When GaIrTiSr in F4̄3m is calculated with r²SCAN, the E_f is -0.18 eV/atom.
When SrPb3F8 in I4/mmm is calculated with r²SCAN, the E_f is -2.98 eV/atom.